Computed values

Task: estimate the DFT-r2SCAN result for NbCu$_{7}$ (Fm$\bar{3}$m).
Answer: total magnetic moment per atom 0.24 μB/atom

Task: estimate the DFT-PBEsol result for Ruddlesden–Popper Li$_{2}$SrNb$_{2}$O$_{7}$ (I4/mmm) (+1% biaxial strain in the (001) plane, other dimensions held).
Answer: energy difference ΔE with respect to the unstrained lattice 2.813 meV/atom and mean biaxial stress (tension positive) 4.079 GPa

Q: What does DFT-r2SCAN give for Y$_{3}$InRh$_{4}$O$_{12}$ (Pmc2$_{1}$)?
A: The total magnetic moment per atom is 0.00 μB/atom.

Task: estimate the r2SCAN with HSE06 band edges result for Al$_{\mathrm{Li}}$ in Cs$_{2}$LiAl$_{3}$F$_{12}$ (R$\bar{3}$m) (in the growth that favours it most) (remark: further charges may be stable).
Answer: defect formation energy E^f for a mid-gap Fermi level -3.37 eV